compound & symmetry & functional & remark & result \\
\hline
Rb2Al2Sb2O7 & P-3m1 & r2SCAN+rVV10 & - & volume of the unit cell 230.2 Å³; number of formula units Z 1 \\
SbSe₅ & P2/m, No. 10 & r2SCAN-L & - & volume of the conventional unit cell 153.7 Å³; number of formula units Z 1; volume per atom 25.62 Å³ \\
BN & F4̄3m, No. 216 & DFT (PBEsol) & - & cell volume (8 atoms) 46.95 Å³ \\
Be₂Si₂P₃Sb & C2, No. 5 & r2SCAN meta-GGA & - & conventional cell volume (16 atoms) 294.6 Å³ \\
scandium niobium oxide ScNbO₄ & Cmmm, No. 65 & DFT (PBE) & - & unit cell volume (12 atoms) 145.3 Å³ \\
silver bismuth hafnium oxide AgBiHf₂O₆ & Pmc2₁, No. 26 & r2SCAN meta-GGA & - & conventional cell volume 261.8 Å³; number of formula units Z 2 \\
half-Heusler LaPdBi & - & r2SCAN meta-GGA & - & unit cell volume (Z = 4) 332.0 Å³ \\
Pd2Ni3 & Pm & EAM (force field) & - & unit-cell volume 127.2 Å³; number of formula units Z 2 \\
SnSiO₄ & P2₁/c, No. 14 & DFT (PBEsol) & - & unit cell volume 118.2 Å³; number of formula units Z 2 \\
Ni₂OS & P3m1, No. 156 & MACE-MPA-0 (machine-learned potential) & - & unit cell volume 62.29 Å³; number of atoms in the cell 4 \\
calcium mercury germanide Ca₂HgGe & Fm3̄m, No. 225 & HISS+SOC & - & cell volume 408.9 Å³; number of formula units Z 4; volume per atom 25.55 Å³ \\
BaSrCeBiO₆ & P1̄, No. 2 & r2SCAN+rVV10 & - & unit-cell volume (Z = 2) 324.4 Å³ \\
cesium rhodium fluoride CsRh₂F₇ & C2/c, No. 15 & r2SCAN meta-GGA & - & unit cell volume 590.4 Å³; number of formula units Z 4 \\
Mg₄ZnSSeTe₃ & Cm, No. 8 & HSE06 hybrid DFT & - & cell volume V 577.6 Å³; number of atoms in the cell 20 \\
silver palladium aluminum fluoride Ag₂PdAlF₆ & P1̄, No. 2 & r2SCAN meta-GGA & - & cell volume (Z = 1) 127.9 Å³ \\
monoclinic InGaO3 & C2/m & MACE-MPA-0 (machine-learned potential) & - & cell volume V (Z = 4) 239.8 Å³ \\
intermetallic Ti₃Co₄Cu & P4/mmm, No. 123 & r2SCAN meta-GGA & - & unit cell volume (Z = 1) 101.8 Å³ \\
intermetallic ZrRh₂ & Fd3̄m, No. 227 & MACE-MPA-0 (machine-learned potential) & - & conventional cell volume (24 atoms) 401.3 Å³ \\
SnSiSe₄ & I4̄, No. 82 & MACE-MPA-0 (machine-learned potential) & - & volume of the conventional unit cell (12 atoms) 364.0 Å³; volume per atom 30.34 Å³ \\
intermetallic AgInSn & R3m, No. 160 & MS-PBEl & - & cell volume (hexagonal axes, Z = 3) 206.8 Å³; volume per atom 22.97 Å³ \\
Zn₇S₄Se₃ & R3m, No. 160 & Stillinger-Weber (force field) & - & unit cell volume (hexagonal axes, 42 atoms) 887.5 Å³ \\
sodium calcium cobalt hydride NaCaCoH₆ & F4̄3m, No. 216 & SCAN & - & cell volume 333.5 Å³; number of formula units Z 4 \\
wurtzite ZnTe & P6₃mc, No. 186 & Stillinger-Weber (force field) & - & unit-cell volume (Z = 2) 113.6 Å³ \\
copper indium oxide CuInO₂ & P4mm, No. 99 & DFT (PBE) & - & unit cell volume (4 atoms) 52.56 Å³ \\
intermetallic Hf₂Ni₃Cu₃ & R32, No. 155 & r2SCAN meta-GGA & - & volume of the conventional unit cell (hexagonal axes) 320.3 Å³; number of atoms in the cell 24 \\
intermetallic Ni₂AuZn & C2/m, No. 12 & HISS & doubtful & conventional cell volume 110.2 Å³; number of formula units Z 2 \\
CdPb₂Sn₃Te₅Se & Cm, No. 8 & PET-MAD-S 1.6 (machine-learned potential) & - & unit-cell volume 776.0 Å³; number of atoms in the cell 24 \\
strontium tin nitride Sr₉Sn₃N₂ & P3̄m1, No. 164 & HSE06 hybrid DFT & - & cell volume 439.2 Å³; number of formula units Z 1 \\
Al₂PSb & P3m1, No. 156 & r2SCAN meta-GGA & - & cell volume V (4 atoms) 98.90 Å³; volume per atom 24.73 Å³ \\
cubic BaTiO₃ & Pm3̄m, No. 221 & DFT (PBEsol) & - & unit cell volume (5 atoms) 62.56 Å³ \\
lithium mercury phosphide LiHgP & F4̄3m, No. 216 & DFT (PBE) & - & conventional cell volume (Z = 4) 233.7 Å³; volume per atom 19.48 Å³ \\
body-centered cubic Ta & - & DFT (PBEsol) & - & cell volume 35.40 Å³; number of atoms in the cell 2; volume per atom 17.70 Å³ \\